When CsAgMgSe2 (P-4m2) is calculated with PBEsol, the volume of the conventional unit cell is 151.6 Å³ and the number of formula units Z is 1.

We ran PET-OMat-S (machine-learned potential) on ordered Na0.5Li0.5Se (P63/mmc, No. 194) and found that its unit cell volume is 181.1 Å³ and its number of atoms in the cell is 8.

We ran r²SCAN on wurtz-stannite Ag2CdSiS4 and found that its unit cell volume is 356.0 Å³ and its number of formula units Z is 2.

When Li2PdH2 (I4/mmm) is calculated with r²SCAN, the volume of the unit cell (Z = 2) is 98.10 Å³.

We ran r2SCAN+U on Cs3UI6 (P42/m, No. 84) and found that its volume of the unit cell (Z = 2) is 1007 Å³.

We ran PET-MAD-S 1.6 (machine-learned potential) on Y3ZnGa2 (P-3m1, No. 164) and found that its cell volume V is 272.1 Å³ and its number of atoms in the cell is 12.

When Ba2In2O5 (C2/m) is calculated with r²SCAN, the unit cell volume (18 atoms) is 309.0 Å³ and the volume per atom is 17.17 Å³.

When WCrO6 (P4/mmm, No. 123) is calculated with PBE (remark: doubtful), the volume of the unit cell (8 atoms) is 104.3 Å³.